Computed values

crystal, space group, functional, result
EuNi2As2, I4/mmm, DFT (r2SCAN), largest sphere-integrated spin magnetic moment 6.75 μ_B
Ga3Pt12V, #123, DFT (r2SCAN), largest sphere-integrated spin magnetic moment 1.29 μ_B
Th2FeS5, #15, DFT (r2SCAN), largest sphere-integrated spin magnetic moment 3.39 μ_B; average spin splitting in the highest 1 eV of occupied states 0.064 eV; average spin splitting within 1 eV above the conduction band minimum 0.040 eV; energy by which the best altermagnetic configuration is favored over the best non-altermagnetic one 4.1 meV per magnetic atom
MoCrSiO6, #102, r²SCAN+U, largest sphere-integrated spin magnetic moment 2.37 μ_B; average spin splitting in the highest 1 eV of occupied states 0.046 eV; average spin splitting within 1 eV above the conduction band minimum 0.044 eV; energy by which the best altermagnetic configuration is favored over the best non-altermagnetic one 9.5 meV per magnetic atom